With r²SCAN, we obtain for iridium-193 Mössbauer spectra of Sc$_4$RhIr$_3$ (space group I4/mmm) a mean isomer shift against Ir metal of 1.21 mm/s.
With r²SCAN, we obtain for the 193Ir Mössbauer spectrum of Ca2MnIr4P3 (space group P-4m2) a mean isomer shift against Ir metal of 0.16 mm/s.
Calculations on iridium-193 Mössbauer spectra of WCr$_5$Ir$_6$ (space group P2/m) with r²SCAN yield a mean isomer shift against Ir metal of 1.07 mm/s.
Calculations on iridium-193 Mössbauer spectra of La$_2$Ir$_4$AuSb$_3$ (space group P$\bar{4}$m2) with r²SCAN yield a mean isomer shift against Ir metal of -0.70 mm/s.